Calculated properties

YRh2Sn (I4/mmm) / r2SCAN+SOC / unit cell volume 144.0 Å³ / number of atoms in the cell 8
Sn₄Ge₃Pb₃ (Imm2) / PBE / unit cell volume (20 atoms) 694.9 Å³
K₂SeS₂ (P2₁) / r2SCAN / unit cell volume (10 atoms) 288.8 Å³
CoNiSi (F4̄3m) / PBEsol / unit cell volume (12 atoms) 148.0 Å³
Lu₂NiGa (P4/mmm) / PBEsol / unit cell volume (4 atoms) 75.43 Å³
Ba4Co (Pm-3m) / PBEsol / unit cell volume 214.2 Å³ / number of atoms in the cell 5 / volume per atom 42.84 Å³
HfZrSn2S8 (I-4m2) / HSE06 / unit cell volume (24 atoms) 565.0 Å³
Rb₂FeF₅ (P4/mmm) / r2SCAN / unit cell volume (8 atoms) 152.6 Å³
La₃Al₂Ga₂ (Immm) / PBEsol / unit cell volume (Z = 2) 364.1 Å³
TlScCr₂O₈ (C2/m) / r2SCAN+U / unit cell volume (Z = 2) 399.8 Å³ / volume per atom 16.66 Å³
Hg5Te4S (I-4) / r2SCAN+rVV10 / unit cell volume 653.6 Å³ / number of atoms in the cell 20
BiSbO4 (Pnna) / HSE06 / unit cell volume (Z = 4) 322.1 Å³ / volume per atom 13.42 Å³
Mg₂Rh₂P (P4/mbm) / PBEsol / unit cell volume 155.8 Å³ / number of formula units Z 2
TiIr₂Al (I4/mmm) / LDA / unit cell volume 110.3 Å³ / number of formula units Z 2 / volume per atom 13.79 Å³
K₂SeCl₂F₄ (I4/mmm) / r2SCAN / unit cell volume (Z = 2) 358.7 Å³
Al₃NPAs (Imm2) / r2SCAN / unit cell volume 204.8 Å³ / number of atoms in the cell 12
InGaP2 (Pmn21) / PBE+D3(BJ) / unit cell volume 181.8 Å³ / number of formula units Z 2
Ba₄Mg₄Ag₄AlGa₃ (R3m) / PET-OMAD-S (machine-learned potential) / unit cell volume (hexagonal axes, 48 atoms) 1336 Å³
Mg₄AlSn (P4/mmm) / r2SCAN+SOC / unit cell volume (6 atoms) 150.0 Å³
LaPtSi2 (Cmcm) / r2SCAN / unit cell volume 315.0 Å³ / number of atoms in the cell 16
CaNi4AsP2 (P4/mmm) / r2SCAN+rVV10 / unit cell volume 109.2 Å³ / number of atoms in the cell 8
monoclinic nickel diphosphide (C2/c) / revTPSS / unit cell volume (Z = 4) 169.4 Å³
NHCl₄ (P1̄) / r2SCAN+rVV10 / unit cell volume 257.4 Å³ / number of atoms in the cell 12
HfZrCl₈ (P2) / LDA / unit cell volume 233.9 Å³ / number of formula units Z 1 / volume per atom 23.39 Å³